## C13H15N3O8 (space group No. 2)
r²SCAN+rVV10 results
E_hull: 184 meV/atom
E_coh: 4.92 eV atom⁻¹
mass per unit volume: 1.64 g/cm³

## K2SrHgCl6 (space group No. 146)
r²SCAN+rVV10 results
E_hull: 64 meV/atom
E_coh: 3.25 eV atom⁻¹
mass per unit volume: 3.21 g/cm³
formation energy with SOC: -2.004 eV atom⁻¹

## AgPd(IO3)3 (space group No. 2)
r2SCAN results
E_hull: 6 meV/atom
E_coh: 2.90 eV atom⁻¹
mass per unit volume: 5.56 g/cm³
formation energy with SOC: -0.292 eV atom⁻¹

## BaSrCd2O2S2 (space group No. 156)
r2SCAN results
E_hull: 7 meV/atom
E_coh: 4.09 eV atom⁻¹
mass per unit volume: 4.98 g/cm³

## Fr2CaCl4 (space group No. 139)
r²SCAN+rVV10 results
E_hull: 8 meV/atom
mass per unit volume: 4.16 g/cm³
formation energy with SOC: -2.548 eV atom⁻¹

## K4CuNp3O12 (space group No. 139)
r²SCAN+U results
E_hull: 53 meV/atom
mass per unit volume: 6.31 g/cm³

## CuScOTe (space group No. 129)
r2SCAN results
E_hull: 100 meV/atom
E_coh: 5.09 eV atom⁻¹
mass per unit volume: 6.22 g/cm³
formation energy with SOC: -1.830 eV atom⁻¹

## C6H4CrErNO6 (space group P212121)
r²SCAN+rVV10 results
remark: 4f levels left out
E_hull: 270 meV/atom
mass per unit volume: 3.16 g/cm³